Computed values

- MnFe2SiN4 [I-42m]: r2SCAN cell volume (Z = 2) 173.1 Å³
- MgZnSnO4 [Imma]: PBE cell volume 331.5 Å³, number of formula units Z 4
- Mg8Tl [C2/m]: r2SCAN cell volume (36 atoms) 810.4 Å³, volume per atom 22.51 Å³
- TiCuZn7Al7P8S8 [R3m]: r2SCANh cell volume (hexagonal axes) 1918 Å³, number of formula units Z 3, volume per atom 19.98 Å³
- Cs2NaLuF6 [Fm-3m]: r2SCAN cell volume (Z = 4) 721.2 Å³
- Tl2O [P-3m1]: rev-vdW-DF2 cell volume 70.70 Å³, number of atoms in the cell 3
- Br3F [Cmc21]: r2SCAN+D3(BJ) cell volume (16 atoms) 438.4 Å³
- Ti5RuFe4 [P4/mmm]: PBEsol cell volume (Z = 1) 127.5 Å³